Calculated properties

PET-MAD-S 1.6 (machine-learned potential) run on silver sulfide (space group Pn-3m, cubic) finished: volume of the conventional unit cell = 159.7 Å³, number of formula units Z = 2
HSE run on Au2Hf (space group I4/mmm, tetragonal) finished: volume of the conventional unit cell (6 atoms) = 109.8 Å³
r2SCAN+rVV10 run on ilmenite-type ZnTiO3 (space group R-3) finished: volume of the conventional unit cell (hexagonal axes) = 306.3 Å³, number of formula units Z = 6, volume per atom = 10.21 Å³
PET-OMAD-S (machine-learned potential) run on In2Al4P5Sb (space group P3m1) finished: volume of the conventional unit cell = 280.2 Å³, number of formula units Z = 1
r²SCAN run on CoFe2Mn (space group P-6m2, hexagonal) (remark: doubtful) finished: volume of the conventional unit cell = 49.79 Å³, number of atoms in the cell = 4, volume per atom = 12.45 Å³
HSE run on Cu2GeSe4Zn (space group I-4, tetragonal) finished: volume of the conventional unit cell = 353.3 Å³, number of formula units Z = 2
r²SCAN run on AlHgIrTi (space group F-43m, cubic) finished: volume of the conventional unit cell (Z = 4) = 257.2 Å³
rev-vdW-DF2 run on Al2O8P2Sn (space group P-3, trigonal) finished: volume of the conventional unit cell = 220.9 Å³, number of formula units Z = 1, volume per atom = 16.99 Å³
PET-OMAD-S (machine-learned potential) run on hcp cadmium finished: volume of the conventional unit cell (2 atoms) = 41.93 Å³
r2SCAN-L run on Cu2GaMg (space group P4/mmm, tetragonal) finished: volume of the conventional unit cell (Z = 1) = 56.37 Å³
r2SCAN+rVV10 run on Cl5HgNaRb2 (space group Cmc2_1, orthorhombic) finished: volume of the conventional unit cell = 1027 Å³, number of formula units Z = 4, volume per atom = 28.53 Å³
r2SCAN+rVV10 run on Br2H2O2 (space group P2_1/c, monoclinic) finished: volume of the conventional unit cell = 192.7 Å³, number of formula units Z = 2, volume per atom = 16.06 Å³
HSE run on MnPtNi2 (space group I-4m2) finished: volume of the conventional unit cell = 108.8 Å³, number of formula units Z = 2
r2SCAN+rVV10 run on NbRu3C (space group Pm-3m) finished: volume of the conventional unit cell = 65.00 Å³, number of formula units Z = 1, volume per atom = 13.00 Å³
r²SCAN run on Al3Ga2InP6 (space group P3m1, trigonal) finished: volume of the conventional unit cell (12 atoms) = 254.8 Å³
GGA-PBE run on fcc gold finished: volume of the conventional unit cell = 71.81 Å³, number of atoms in the cell = 4
r2SCAN+U run on Rb3Cr4F12 (space group P1) finished: volume of the conventional unit cell = 282.1 Å³, number of formula units Z = 1
PBE0 run on AlN3Ti4 (space group P6_3/mmc, hexagonal) finished: volume of the conventional unit cell (Z = 2) = 177.0 Å³
r2SCAN+U run on BaMn(PO4)F2 (space group P21/c) finished: volume of the conventional unit cell (36 atoms) = 473.8 Å³, volume per atom = 13.16 Å³
r2SCAN+rVV10 run on lutetium chloride (space group P6_3/m, hexagonal) finished: volume of the conventional unit cell = 193.0 Å³, number of formula units Z = 2
PET-OMAD-S (machine-learned potential) run on thortveitite-type scandium pyrogermanate finished: volume of the conventional unit cell = 273.3 Å³, number of formula units Z = 2
r²SCAN run on O6Ra2TeZn (space group P-3m1, trigonal) finished: volume of the conventional unit cell = 436.5 Å³, number of atoms in the cell = 30, volume per atom = 14.55 Å³
GGA-PBE run on ZrAlC2 (space group P4/mmm) finished: volume of the conventional unit cell = 47.13 Å³, number of atoms in the cell = 4
r²SCAN run on Ga3RhRu2Zr3 (space group P-62m, hexagonal) finished: volume of the conventional unit cell = 151.7 Å³, number of formula units Z = 1